Formula & Symmetry & Case & Method & Remark & Minimum optical phonon frequency ω_min at the Γ point (imaginary modes negative) [1/cm] \\
\hline
C2H2O4 & P2_1/c & at 3 GPa & r2SCAN+D3(BJ) & - & 103.1 \\
Ba2Zn2AsSbF2 & P4mm & -1.5% uniaxial strain along [100] & r2SCAN & doubtful: the k-mesh, or the interpolation on it, may be too coarse & -53.94 \\
Cr2Pt6B & Fm-3m & - & MACE-MPA-0 (machine-learned potential) & - & 51.14 \\
La4Co2Zn2BC & I4/mmm & - & PBEsol & - & -58.56 \\